First-principles data

Task: estimate the r²SCAN+U and HSE06 result for tetragonal Sr3FeSbO7 in #107.
Answer: maximum longitudinal piezoelectric coefficient e_33* 1.47 C/m2, largest longitudinal piezoelectric modulus d 12.0 pC/N, max. shear d coefficient 11.0 pC/N, magnitude of the piezoelectric charge constant under hydrostatic pressure 7.5 pC/N, maximum g_33 over all directions 83.8 mV m/N and (k_t²)_max 10.2 %

Q: What does r²SCAN+rVV10 give for tetragonal Ag2HgI4 in #111?
A: The shear modulus is 5 GPa and the modulus of elasticity is 14 GPa.

Q: What does r²SCAN+rVV10 give for rhombohedral Zn3Ge2Te5 in #160?
A: The E_f is -0.3 eV per atom.

Task: estimate the BEEF-vdW result for orthorhombic MoP2 in #36 (pressurized to 12 GPa).
Answer: electronic density of states near the Fermi level (within about 0.2 eV) 0.162 states/eV per atom

Task: estimate the r²SCAN result for monoclinic Pt2InSi2 in #12.
Answer: D(E_F) with spin-orbit interaction 0.23 per eV per atom

Task: estimate the r²SCAN result for monoclinic VW4Mo in #12.
Answer: unscreened Drude plasma energy 6.86 eV, minimum unscreened plasma energy over polarizations 6.68 eV, lowest-energy plasmon 10.75 eV, localised surface plasmon Q factor (−ε_1/ε_2) for 633 nm light 0.06, solar-weighted absorptance of an optically thick sample 37 % and daylight transmittance of a 10 nm film 19 %

Q: What does r²SCAN give for tetragonal BaIn6Sn in #123?
A: The L* is 85, the a* value is 1, the yellowness (b*) is -3 and the C* is 3.

Q: What does r²SCAN give for orthorhombic Mn2Pd6Cu in #69?
A: The average Bader volume of Mn is 10.6 Å^3, the average Bader volume of Pd is 16.2 Å^3 and the average Bader volume of Cu is 11.5 Å^3.

Q: What does r²SCAN give for orthorhombic K2HgSn in #63?
A: The calculated band-gap energy is 0.1 eV.

Q: What does r²SCAN+U give for SrVO3 in P4/mbm?
A: The in-plane electron effective mass m*_ab is 0.53 m_e.

Task: estimate the r²SCAN+rVV10 result for monoclinic Ba2Al in #12.
Answer: energy above the hull (EAH) 41 meV/atom, atomization energy per atom 2.87 eV per atom and mass density 3.56 g/cm³

Task: estimate the r²SCAN result for monoclinic Sr3Ce2ZrN6 in #12.
Answer: electron effective mass at 14° from [101] 0.63 m_e, b-axis electron effective mass 0.73 m_e and electron effective mass at 15° from [10−1] 0.82 m_e

Q: What does r²SCAN give for tetragonal Ba2Ag4SbAs3 in #115?
A: The absorptive part of the interband relative permittivity at 0.5 eV is 37, the absorptive part of the interband relative permittivity at 0.75 eV is 18, the absorptive part of the interband relative permittivity at 1 eV is 9.8, the absorptive part of the interband relative permittivity at 1.25 eV is 6.5, the absorptive part of the interband relative permittivity at 1.5 eV is 4.6 and the absorptive part of the interband relative permittivity at 2 eV is 5.1.

Task: estimate the r²SCAN with HSE06 band edges result for the fluorine self-interstitial (F_{i}) in orthorhombic Ba3AlF9 in #62.
Answer: 0–0 transition energy for electron capture starting from charge state 0 6.72 eV, lattice reorganization energy λ (e⁻ capture, initial q = 0) 2.64 eV, emission peak energy for radiative electron capture in charge state 0 4.08 eV and FWHM at 300 K of the luminescence from electron capture by a centre of charge 0 0.99 eV

Task: estimate the r²SCAN+rVV10 shifted to the HSE06 gap result for KSmMgCl6 in P-31c.
Answer: refractive index for 589 nm light polarised normal to the c axis 1.69 and refractive index along the c axis at 589 nm 1.66

Task: estimate the r²SCAN result for TaV4W in F-43m.
Answer: bulk resistivity at room temperature 12 μΩ-cm